Simulation summary

Within r2SCAN, FeV₁₆Si₇O₅₆ (P1̄) is found to have a unit cell volume of 1073 Å³, a number of atoms in the cell of 80 and a volume per atom of 13.41 Å³. coesite (silicon dioxide) was studied in SevenNet-l3i5+D3(BJ) (machine-learned potential), where its volume of the conventional unit cell equals 556.4 Å³ and its number of atoms in the cell equals 48. BaFe₂TiO₆ (P4/mmm) was studied in PET-OMat-S (machine-learned potential), where its unit cell volume equals 118.5 Å³, its number of formula units Z equals 1 and its volume per atom equals 11.85 Å³. chalcopyrite zinc silicon arsenide (I4̄2d) was studied in SevenNet-l3i5 (machine-learned potential), where its cell volume V (16 atoms) equals 356.6 Å³. Within r²SCAN+rVV10, IrSeI (F4̄3m) is found to have a cell volume (48 atoms) of 1281 Å³ and a volume per atom of 26.68 Å³. Within r2SCAN, TlAgTe (P2₁3) is found to have a cell volume V (Z = 4) of 375.5 Å³. Within PBEsol, Sr₃LaBi₂ (Immm) is found to have a volume of the conventional unit cell (12 atoms) of 440.1 Å³ and a volume per atom of 36.67 Å³. CrTiTaO₆ (P4₂nm) was studied in r²SCAN+U, where its unit cell volume (18 atoms) equals 193.1 Å³ and its volume per atom equals 10.73 Å³.